Simulation summary

Sc$_3$CoGa$_3$Ge$_2$ (space group P$\bar{6}$2m) was studied in PET-MAD-S 1.6 (machine-learned potential), where its volume of the conventional unit cell equals 149.8 Å³, its number of atoms in the cell equals 9 and its volume per atom equals 16.64 Å³.
WPt3In2 (space group P4/mmm) was studied in HSE06, where its volume of the conventional unit cell equals 99.93 Å³ and its number of formula units Z equals 1.
Within r²SCAN, TiCr5 (space group C2/m) is found to have a volume of the conventional unit cell of 144.1 Å³ and a number of atoms in the cell of 12.
Cs2K2OCl2 (space group I4/mmm) was studied in HSE06, where its volume of the conventional unit cell equals 475.8 Å³ and its number of formula units Z equals 2.
Within r²SCAN, WMo$_2$Cr (space group P4/mmm) is found to have a volume of the conventional unit cell of 59.16 Å³ and a number of formula units Z of 1.
ScSiO (space group R$\bar{3}$m) was studied in optB88-vdW, where its volume of the conventional unit cell (hexagonal axes) equals 267.6 Å³, its number of formula units Z equals 6 and its volume per atom equals 14.87 Å³.
Within MACE-MPA-0 (machine-learned potential), Ga$_2$AlInO$_6$ (space group R3) is found to have a volume of the conventional unit cell (hexagonal axes) of 310.6 Å³ and a number of formula units Z of 3.
SnSiO4 (space group I41/amd) was studied in PBE, where its volume of the conventional unit cell equals 263.9 Å³ and its number of atoms in the cell equals 24.
ordered Sr$_{0.5}$Ca$_{0.5}$PtZn (space group P$\bar{3}$m1) was studied in r²SCAN, where its volume of the conventional unit cell (6 atoms) equals 131.9 Å³.
Within PET-MAD-S 1.6 (machine-learned potential), Zr6CN5 (space group P-31m) is found to have a volume of the conventional unit cell (Z = 1) of 146.2 Å³.
Within r²SCAN, Ag$_2$OF$_2$ (space group I$\bar{4}$m2) is found to have a volume of the conventional unit cell (10 atoms) of 143.2 Å³.
Within PBE, RhCo (space group R$\bar{3}$m) is found to have a volume of the conventional unit cell (hexagonal axes) of 77.14 Å³ and a number of formula units Z of 3.
Within r²SCAN, NiTi$_2$Ge$_2$ (space group C2/m) is found to have a volume of the conventional unit cell (20 atoms) of 295.4 Å³.
Within r²SCAN, ordered CdS$_{0.6}$Te$_{0.4}$ (space group R3m) is found to have a volume of the conventional unit cell (hexagonal axes, 30 atoms) of 871.8 Å³.
Within r²SCAN, LuScNb$_2$Si$_2$ (space group Ima2) is found to have a volume of the conventional unit cell (48 atoms) of 916.1 Å³.
Within PBEsol, TaNbC$_2$ (space group P$\bar{3}$m1) is found to have a volume of the conventional unit cell of 46.27 Å³ and a number of formula units Z of 1.
Within HSE06, InAl7N5As3 (space group Pm) is found to have a volume of the conventional unit cell (16 atoms) of 237.8 Å³ and a volume per atom of 14.86 Å³.
Y$_2$O$_3$ (space group P4$_2$/mcm) was studied in r²SCAN, where its volume of the conventional unit cell equals 159.5 Å³ and its number of formula units Z equals 2.
Within HSE06, HfZr3Zn4 (space group Im-3m) is found to have a volume of the conventional unit cell of 293.7 Å³ and a number of formula units Z of 2.
Si2CGe (space group P3m1) was studied in MACE-MPA-0 (machine-learned potential) (remark: doubtful: it relaxed to a cell whose proportions differ from the given one's by over 8%), where its volume of the conventional unit cell equals 58.62 Å³, its number of formula units Z equals 1 and its volume per atom equals 14.65 Å³.
Within HSE06, AlAsSSe$_3$ (space group P1) is found to have a volume of the conventional unit cell (6 atoms) of 165.6 Å³.
Within PBEsol, CoSbS (space group P213) is found to have a volume of the conventional unit cell (Z = 4) of 190.5 Å³ and a volume per atom of 15.88 Å³.
Within r²SCAN, Mg$_4$Ir$_7$Ge$_6$ (space group Im$\bar{3}$m) is found to have a volume of the conventional unit cell of 530.1 Å³ and a number of atoms in the cell of 34.
MgSiN$_2$ (space group P3m1) was studied in PBEsol, where its volume of the conventional unit cell (4 atoms) equals 43.43 Å³.